According to DFT (PBEsol), cubic BaSrTiSnO₆ (F4̄3m, #216) (remark: doubtful) has an electron effective mass of 3.01 m_0.